DFT results

When ZnTe (F-43m) is measured, the hole mobility is 100 cm²/(V s) (298 K) and the hole mobility is 0.01 m²/(V s), or 100 cm²/(V s) (300 K, p-type). When ZnTe (zinc blende, F-43m) is measured, the hole mobility is 100 cm²/(V s) (approximate).
Q: What does PBEsol on HSE06 bands with spin–orbit coupling give for hexagonal zinc telluride in #186?
A: The hole mobility in the ab plane at 300 K is 179.9 cm²/(V s), the hole drift mobility μ<sub>p</sub> (∥ c, T = 300 K) is 90.93 cm²/(V s), the hole mobility at 300 K averaged over directions in the strained plane is 179.9 cm²/(V s) and the μ<sub>h</sub> (300 K, perpendicular to the strained plane) is 90.93 cm²/(V s).